Simulation summary

RbTiPo2 in C2/c by r2SCAN+rVV10 => average atomic basin volume of rubidium from Bader analysis 31.7 Å^3, average atomic basin volume of titanium from Bader analysis 14.7 Å^3, average atomic basin volume of polonium from Bader analysis 57.0 Å^3
kesterite Ag2ZnSnS4 by r²SCAN => Ag 4d orbital occupancy per atom 9.8, mean energy of the filled silver 4d states measured from the valence band edge -2.96 eV, Zn 3d orbital occupancy per atom 10, mean energy of the filled zinc 3d states measured from the valence band edge -6.65 eV, Sn 5s orbital occupancy per atom 1.2, mean energy of the filled tin 5s states measured from the valence band edge -8.84 eV
Mg4Ag15In in P4/mmm by r²SCAN => shortest Ag–Ag distance 2.91 Å, shortest Mg–Ag distance 2.91 Å, shortest Ag–In distance 2.92 Å
orthorhombic Ca3AsN, p-type transport by HSE06 with spin–orbit coupling => S at carrier concentration 1e+18 cm⁻³ and T = 300 K 417 μV/K, S at carrier concentration 1e+19 cm⁻³ and T = 300 K 233 μV/K, S at carrier concentration 1e+20 cm⁻³ and T = 300 K 96 μV/K, S at carrier concentration 1e+21 cm⁻³ and T = 300 K 34 μV/K
Hf3Pd12Au in P4/mmm by r²SCAN => N(E_F) 0.24 per eV per atom
(001) CaRh2Si2 surface in I4/mmm, outermost layer Si, subsurface 2 Rh by r²SCAN => electron work function 4.80 eV
TbNi2Si2 in I4/mmm by r²SCAN => relative increase in electrical resistivity with temperature at room temperature 0.38 % per K, specific electrical resistance at 77 K 2.4 μΩ cm, resistivity of a 8 nm nanowire along the most favorable of the three axes at room temperature 19 μΩ cm, current-weighted MFP at room temperature 7.0 nm, Drude lifetime τ_D at room temperature 11 fs, Wiedemann–Franz estimate of κ_e at room temperature 43 W/(m·K)
Co5Al4 in I4/mmm, -4.5% biaxial strain in the (001) plane by GGA-PBEsol => unit-cell parameter a 7.250 Å, length of lattice vector c 3.873 Å, volumetric mass density 6.569 g/cm^3, mean NN distance 2.290 Å, d_min(Al–first shell) 2.233 Å, maximum distance from Al to its first-shell neighbors 2.500 Å